DFT results

When Ag1 Ga1 Se3 Zn1 (space group #8) is calculated with MACE-MPA-0 (machine-learned potential), the conventional cell volume (Z = 2) is 301.9 Å³. We ran GGA-PBEsol on Mg1 Se4 Te1 Zn4 (space group #8) and found that its conventional cell volume is 483.2 Å³ and its number of formula units Z is 2. We ran HSE06+D3 on silver monoiodide (AgI) (space group #139) and found that its conventional cell volume is 593.0 Å³ and its number of formula units Z is 10. We ran LDA on B4 N1 P3 (space group #156) and found that its conventional cell volume is 79.82 Å³, its number of atoms in the cell is 8 and its volume per atom is 9.977 Å³. We ran rSCAN on As1 Fe1 Ti1 (space group #189) (remark: doubtful: it relaxed to a cell whose proportions differ from the given one's by over 8%) and found that its conventional cell volume is 135.6 Å³ and its number of formula units Z is 3. We ran PET-OMat-S (machine-learned potential) on Cu2 Pd1 Sn1 (space group #225) and found that its conventional cell volume is 242.2 Å³ and its number of formula units Z is 4. We ran r2SCANh on O14 P2 Pb3 Te1 Zn3 (space group #150) and found that its conventional cell volume (Z = 1) is 316.0 Å³. We ran PET-OMat-S (machine-learned potential) on Cr1 Cs3 F6 (space group #225) and found that its conventional cell volume (40 atoms) is 882.0 Å³ and its volume per atom is 22.05 Å³. We ran SevenNet-0 (machine-learned potential) on NaAgO (space group I4/mmm) and found that its conventional cell volume is 430.8 Å³ and its number of formula units Z is 8. When N3 Ta2 W1 (space group #189) is calculated with r²SCAN, the conventional cell volume (Z = 1) is 67.20 Å³. We ran r2SCAN+rVV10 on As1 K1 Mn4 Te3 (space group #63) and found that its conventional cell volume (36 atoms) is 980.6 Å³ and its volume per atom is 27.24 Å³. When TlBaPS4 (space group P21/m) is calculated with r2SCAN+rVV10, the conventional cell volume (Z = 2) is 373.5 Å³.